Calculated properties

| crystal | space group | method | result |
|---|---|---|---|
| CePaN2Se | I4mm | r2SCAN | unit cell volume (Z = 2) 188.5 Å³ |
| MoO₂Br₂ | Cc, monoclinic | r2SCAN+D4 | unit cell volume (20 atoms) 454.0 Å³ |